First-principles data

According to Tersoff (force field), orthorhombic SiGe [No. 38] has a minimum optical phonon frequency ω$_{min}$ at the Γ point (imaginary modes negative) of 125.1 cm⁻¹.